DFT results

Calculations on Ga12Sn3Sb6Te2S (Fmm2) with DFT (PBEsol) yield a unit-cell volume of 2715 Å³ and a number of atoms in the cell of 96.
Calculations on KCa2LaF8 (I4/mmm) with HSE06 hybrid DFT yield a unit-cell volume of 367.0 Å³ and a number of atoms in the cell of 24.
Calculations on BeZnGe2As4 (I-4) with r2SCAN meta-GGA yield a unit-cell volume of 337.9 Å³ and a number of formula units Z of 2.
With DFT-LDA, we obtain for ZrTi2Cd2Sn2 (Fmmm) a unit-cell volume (Z = 4) of 540.4 Å³ and a volume per atom of 19.30 Å³.
Calculations on rock salt potassium hydride with PBE+D3(BJ) yield a unit-cell volume of 175.2 Å³, a number of atoms in the cell of 8 and a volume per atom of 21.90 Å³.
Calculations on Mg3TaO5 (P1) with r2SCAN meta-GGA yield a unit-cell volume of 558.9 Å³ and a number of formula units Z of 6.
Calculations on lead telluride (PbTe) (Fm-3m) with DFT-LDA yield a unit-cell volume of 259.6 Å³ and a number of formula units Z of 4.
Calculations on U2Co3Si5 (Ibam) with r2SCAN meta-GGA yield a unit-cell volume (40 atoms) of 591.2 Å³.
With OFR2, we obtain for Zr2NiAs4 (P-4m2) a unit-cell volume of 123.8 Å³ and a number of atoms in the cell of 7.
With DFT (PBEsol), we obtain for Co3Pt (P-6m2) a unit-cell volume (Z = 1) of 47.44 Å³.
With r2SCAN meta-GGA, we obtain for MgCd3Zn2Te2Se4 (Cm) a unit-cell volume (24 atoms) of 680.4 Å³.
With HISS, we obtain for MgZnO2 (P3m1) a unit-cell volume (4 atoms) of 46.79 Å³.
Calculations on Ca2HfRuO6 (C2/m) with SevenNet-l3i5 (machine-learned potential) yield a unit-cell volume of 249.2 Å³, a number of atoms in the cell of 20 and a volume per atom of 12.46 Å³.
With AM05, we obtain for Mo4SnPN2 (P-6m2) a unit-cell volume (Z = 1) of 108.7 Å³.
Calculations on ScNb2Al4 (I4/mmm) with WC yield a unit-cell volume (Z = 2) of 245.7 Å³.
With r2SCAN meta-GGA, we obtain for Be7BO7N (P3m1) a unit-cell volume (Z = 1) of 107.4 Å³.
Calculations on rubidium tetrachloropalladate (Rb2PdCl4) (P4/mmm) with PET-MAD-S 1.6 (machine-learned potential) yield a unit-cell volume (7 atoms) of 226.5 Å³ and a volume per atom of 32.36 Å³.
With r2SCAN meta-GGA, we obtain for GdBi3O6 (Ia-3) a unit-cell volume of 1339 Å³ and a number of atoms in the cell of 80.
With r2SCAN meta-GGA, we obtain for La2Ni3RuSi4 (P-4m2) a unit-cell volume (10 atoms) of 163.7 Å³.
With r2SCAN meta-GGA, we obtain for NaSrIrH6 (F-43m) a unit-cell volume of 413.6 Å³ and a number of formula units Z of 4.
With r2SCAN meta-GGA, we obtain for HfSiO4 (F-43m) a unit-cell volume of 556.6 Å³ and a number of atoms in the cell of 24.
With r2SCAN meta-GGA, we obtain for Sc2Fe3Si (P6_3/mmc) a unit-cell volume of 173.5 Å³ and a number of formula units Z of 2.
With MACE-MPA-0 (machine-learned potential), we obtain for Cu4CrTe3Se (Cm) a unit-cell volume (Z = 2) of 413.7 Å³ and a volume per atom of 22.98 Å³.
Calculations on Zr2NbSnS8 (P2/m) with HSE06+D3(BJ) yield a unit-cell volume (12 atoms) of 246.8 Å³ and a volume per atom of 20.57 Å³.